Calculated properties

Q: What does r2SCAN give for LaV2Ir2 (I4/mmm)?
A: The reflectivity at 450 nm is 43 %, the reflectivity at 550 nm is 55 %, the reflectivity at 633 nm is 55 % and the reflectivity at 650 nm is 55 %.

Task: estimate the r2SCAN result for YAu (Cmcm, #63).
Answer: reflectivity at 450 nm 47 %, reflectivity at 550 nm 61 %, reflectivity at 633 nm 63 % and reflectivity at 650 nm 64 %

Task: estimate the r2SCAN result for InTa5S8 (C2/m, #12).
Answer: reflectivity at 450 nm 36 %, reflectivity at 550 nm 36 %, reflectivity at 633 nm 38 % and reflectivity at 650 nm 38 %

Q: What does r2SCAN give for Cu4AgZn8 (I4/mmm, #139)?
A: The reflectivity at 450 nm is 75 %, the reflectivity at 550 nm is 75 %, the reflectivity at 633 nm is 75 % and the reflectivity at 650 nm is 75 %.

Q: What does r2SCAN give for Hf2Mo (I4/mmm)?
A: The reflectivity at 450 nm is 47 %, the reflectivity at 550 nm is 43 %, the reflectivity at 633 nm is 47 % and the reflectivity at 650 nm is 48 %.

Task: estimate the r2SCAN result for PtAu5Zn6 (Immm).
Answer: reflectivity at 450 nm 55 %, reflectivity at 550 nm 64 %, reflectivity at 633 nm 83 % and reflectivity at 650 nm 85 %

Q: What does r2SCAN give for Ti2Nb3Mo2 (C2/m, #12)?
A: The reflectivity at 450 nm is 56 %, the reflectivity at 550 nm is 58 %, the reflectivity at 633 nm is 60 % and the reflectivity at 650 nm is 61 %.

Q: What does r2SCAN give for Pd3CuAg2 (P-3m1)?
A: The reflectivity at 450 nm is 56 %, the reflectivity at 550 nm is 59 %, the reflectivity at 633 nm is 61 % and the reflectivity at 650 nm is 62 %.

Task: estimate the r2SCAN result for Ti2GeSi3 (C2221).
Answer: reflectivity at 450 nm 47 %, reflectivity at 550 nm 50 %, reflectivity at 633 nm 50 % and reflectivity at 650 nm 50 %

Task: estimate the r2SCAN result for ScCo2Ge2 (I4/mmm).
Answer: reflectivity at 450 nm 44 %, reflectivity at 550 nm 40 %, reflectivity at 633 nm 46 % and reflectivity at 650 nm 46 %

Task: estimate the r2SCAN result for Y8NSe3S4 (R-3m, #166).
Answer: reflectivity at 450 nm 23 %, reflectivity at 550 nm 46 %, reflectivity at 633 nm 54 % and reflectivity at 650 nm 56 %

Q: What does r2SCAN give for YPd3Al2 (P6/mmm)?
A: The reflectivity at 450 nm is 41 %, the reflectivity at 550 nm is 59 %, the reflectivity at 633 nm is 62 % and the reflectivity at 650 nm is 62 %.

Q: What does r2SCAN give for NdCrGe3 (P63/mmc, #194)?
A: The reflectivity at 450 nm is 54 %, the reflectivity at 550 nm is 56 %, the reflectivity at 633 nm is 54 % and the reflectivity at 650 nm is 54 %.

Task: estimate the r2SCAN result for Hf3Rh4Ge2Si2 (Immm, #71).
Answer: reflectivity at 450 nm 51 %, reflectivity at 550 nm 50 %, reflectivity at 633 nm 51 % and reflectivity at 650 nm 51 %

Task: estimate the r2SCAN result for BaIn4Ge2 (P42/mnm, #136).
Answer: reflectivity at 450 nm 73 %, reflectivity at 550 nm 73 %, reflectivity at 633 nm 75 % and reflectivity at 650 nm 76 %

Q: What does r2SCAN give for MoPt9Cu2 (P4/mmm, #123)?
A: The reflectivity at 450 nm is 68 %, the reflectivity at 550 nm is 69 %, the reflectivity at 633 nm is 73 % and the reflectivity at 650 nm is 73 %.

Task: estimate the r2SCAN result for Y2Ti2Ge2C (I4/mmm, #139).
Answer: reflectivity at 450 nm 48 %, reflectivity at 550 nm 51 %, reflectivity at 633 nm 48 % and reflectivity at 650 nm 48 %

Q: What does r2SCAN give for Au3Zn (R2)?
A: The reflectivity at 450 nm is 59 %, the reflectivity at 550 nm is 65 %, the reflectivity at 633 nm is 81 % and the reflectivity at 650 nm is 83 %.

Task: estimate the r2SCAN result for Fe8As (I4/mmm).
Answer: reflectivity at 450 nm 52 %, reflectivity at 550 nm 56 %, reflectivity at 633 nm 59 % and reflectivity at 650 nm 59 %

Task: estimate the r2SCAN result for BaNiN (P4/mmm).
Answer: reflectivity at 450 nm 34 %, reflectivity at 550 nm 40 %, reflectivity at 633 nm 41 % and reflectivity at 650 nm 41 %

Task: estimate the r2SCAN result for HfRh2Ag (P4/mmm, #123).
Answer: reflectivity at 450 nm 60 %, reflectivity at 550 nm 56 %, reflectivity at 633 nm 52 % and reflectivity at 650 nm 50 %

Task: estimate the r2SCAN result for CrMnFe (P3m1, #156).
Answer: reflectivity at 450 nm 56 %, reflectivity at 550 nm 56 %, reflectivity at 633 nm 57 % and reflectivity at 650 nm 56 %

Q: What does r2SCAN+rVV10 give for Rb2ScSe3 (Cmcm)?
A: The reflectivity at 450 nm is 13 %, the reflectivity at 550 nm is 27 %, the reflectivity at 633 nm is 36 % and the reflectivity at 650 nm is 37 %.

Q: What does r2SCAN give for ScW6Mo5 (Immm, #71)?
A: The reflectivity at 450 nm is 54 %, the reflectivity at 550 nm is 57 %, the reflectivity at 633 nm is 59 % and the reflectivity at 650 nm is 59 %.

Q: What does r2SCAN give for SrMgAu2Ge2 (P-3m1)?
A: The reflectivity at 450 nm is 39 %, the reflectivity at 550 nm is 41 %, the reflectivity at 633 nm is 51 % and the reflectivity at 650 nm is 53 %.

Q: What does r2SCAN give for SrPd4Ga2 (P42/mnm, #136)?
A: The reflectivity at 450 nm is 56 %, the reflectivity at 550 nm is 59 %, the reflectivity at 633 nm is 60 % and the reflectivity at 650 nm is 60 %.

Q: What does r2SCAN give for LaY4Pd5 (P4/mmm, #123)?
A: The reflectivity at 450 nm is 39 %, the reflectivity at 550 nm is 47 %, the reflectivity at 633 nm is 56 % and the reflectivity at 650 nm is 56 %.

Q: What does r2SCAN give for La6MgAl5 (Cmmm, #65)?
A: The reflectivity at 450 nm is 68 %, the reflectivity at 550 nm is 58 %, the reflectivity at 633 nm is 57 % and the reflectivity at 650 nm is 58 %.

Q: What does r2SCAN give for YZnGa2 (Cmcm)?
A: The reflectivity at 450 nm is 57 %, the reflectivity at 550 nm is 58 %, the reflectivity at 633 nm is 57 % and the reflectivity at 650 nm is 57 %.

Task: estimate the r2SCAN result for SrPtZnGa (R3m, #160).
Answer: reflectivity at 450 nm 46 %, reflectivity at 550 nm 66 %, reflectivity at 633 nm 69 % and reflectivity at 650 nm 69 %

Q: What does r2SCAN give for Zr5Si3 (I4/mcm, #140)?
A: The reflectivity at 450 nm is 45 %, the reflectivity at 550 nm is 48 %, the reflectivity at 633 nm is 49 % and the reflectivity at 650 nm is 49 %.

Task: estimate the r2SCAN result for CaGaSi (P-6m2, #187).
Answer: reflectivity at 450 nm 51 %, reflectivity at 550 nm 36 %, reflectivity at 633 nm 27 % and reflectivity at 650 nm 27 %